First-principles data

* chalcopyrite copper aluminum telluride: r2SCAN and r2SCAN+rVV10 max. EO coefficient r_ij 2.49 pm/V, (n³r)_max 62.8 pm/V, largest electro-optic n³r normalised to the permittivity along the field 6.25 pm/V
* Pb2ZrTiO6 (P4mm): r2SCAN max. EO coefficient r_ij 28.5 pm/V, (n³r)_max 389 pm/V, largest electro-optic n³r normalised to the permittivity along the field 6.05 pm/V